Simulation summary

* Sb4SeTe5 [C2/m]: PBEsol unit cell volume 612.4 Å³, number of formula units Z 2
* tetragonal ZrTi₅W₂Zn₄ [I4/mmm]: PBEsol unit cell volume 378.1 Å³, number of formula units Z 2
* orthorhombic Cr₃N [C222₁]: r²SCAN unit cell volume (16 atoms) 183.8 Å³, volume per atom 11.49 Å³
* Nb4WGe3 [I4/mcm]: PBEsol volume of the unit cell (32 atoms) 512.7 Å³, volume per atom 16.02 Å³